Q: What does r2SCAN+rVV10 give for orthorhombic PdTl2Te2 (space group No. 55)?
A: The volume of the conventional unit cell (Z = 2) is 291.7 Å³.

Q: What does GGA-PBEsol give for monoclinic Ag2Te2S (space group No. 12)?
A: The volume of the conventional unit cell (Z = 4) is 521.7 Å³.

Q: What does PBE+D3(BJ) give for hexagonal VYSe2Te2 (space group No. 187)?
A: The volume of the conventional unit cell (Z = 1) is 152.3 Å³.

Q: What does r2SCANh give for tetragonal SnIn2ZnP4 (space group No. 82)?
A: The volume of the conventional unit cell (Z = 2) is 384.2 Å³.

Q: What does HSE give for MnPd2PtO6 (space group Cmmm)?
A: The volume of the conventional unit cell (Z = 2) is 221.3 Å³ and the volume per atom is 11.07 Å³.

Task: estimate the r²SCAN result for tetragonal Cd2RbAsSe (space group No. 119).
Answer: volume of the conventional unit cell (Z = 2) 337.9 Å³

Q: What does GGA-PBEsol give for hexagonal PtRu5 (space group No. 189)?
A: The volume of the conventional unit cell (Z = 1) is 81.46 Å³.

Task: estimate the LDA result for orthorhombic MoReB2 (space group No. 38).
Answer: volume of the conventional unit cell 79.15 Å³ and number of atoms in the cell 8

Q: What does r2SCAN+rVV10 give for cubic La2H3O (space group No. 224)?
A: The volume of the conventional unit cell (12 atoms) is 180.6 Å³.

Q: What does r2SCANh give for orthorhombic Zn16CaBa7O24 (space group No. 69)?
A: The volume of the conventional unit cell is 2498 Å³ and the number of formula units Z is 4.

Task: estimate the r2SCAN+U+rVV10 result for trigonal Co2Cs3Cl9 (space group No. 164).
Answer: volume of the conventional unit cell 372.4 Å³ and number of atoms in the cell 14

Task: estimate the r2SCAN-L result for LiInTe2 (space group R-3m).
Answer: volume of the conventional unit cell (hexagonal axes) 327.4 Å³, number of atoms in the cell 12 and volume per atom 27.28 Å³